Simulation summary

Formula, Space group, System, Functional, Remark, Result
Hf3GeSi, P4/mbm, random solid solution, r²SCAN, -, alloy formation energy relative to the end members 1.8 meV atom⁻¹; ΔH_mix/[x(1 − x)] 0.018 eV per shared site; density ρ 11.52 g/cm^3; departure of the cell volume from Vegard's law (positive if larger) 0.0 %
cubic K3SF, Pm-3m, -, DSH, -, computed band-gap energy 4.68 eV
monoclinic Bi4O3(BO3)2, P2_1/c, -, r²SCAN, -, rigidity modulus 35.4 GPa; E 91.8 GPa; Poisson's ratio 0.30; density ρ 8.12 g/cm^3; bulk modulus B 73.9 GPa; elastic anisotropy index Aᵁ 0.57
orthorhombic K2HfHF5, Amm2, -, r²SCAN, -, density ρ 4.925 g/cm^3; average nearest-neighbor distance 2.211 Å; unit-cell edge length a 3.343 Å; b lattice parameter 11.06 Å; lattice parameter c 6.430 Å; mean nearest-neighbour distance of H 2.060 Å
FrYSe2, R-3m, -, GGA-PBEsol, -, B_0 39 GPa
triclinic C14H11NO2, P-1, -, r2SCAN+rVV10, -, formation energy -0.16 eV atom⁻¹
monoclinic CoSi3P3(100) slab, P2_1, "a half-occupied layer of Si termination above 2 P, Si and Si, from the bulk band edges", r²SCAN, -, surface ionization energy 5.52 eV
rhombohedral Y3Rh8Bi, R3m, -, r²SCAN, -, imaginary dielectric function ε_2 (interband only) at 3 eV 17; imaginary dielectric function ε_2 (interband only) at 5 eV 8.1
tetragonal Na2LiPS4, I-42m, -, r2SCAN + SOC, -, valence-band spin splitting 0.00 meV; conduction band spin-splitting energy 0.00 meV
rhombohedral Hf3Ge3N8, R-3m, -, GGA-PBEsol, -, "lowest Γ-point phonon frequency excluding acoustic modes (imaginary reported as negative) 88.81 1/cm; mean high-frequency relative permittivity 8.713; n_avg (long-wavelength limit, mean over directions) 2.952; extraordinary minus ordinary refractive index -0.005"
wurtzite GaN, P63mc, C on N's site next to Li on Ga's site, HSE, C_N–Li_Ga(+5) can rearrange into a lower defect; C_N–Li_Ga(+5) may not be converged; C_N–Li_Ga can rearrange into a lower defect; the host may rearrange around C_N(+3), complex binding energy (positive if bound) for Fermi energy at the valence band edge 5.96 eV
orthorhombic TaPt2, Immm, -, RPA@r2SCAN, -, formation energy -0.79 eV atom⁻¹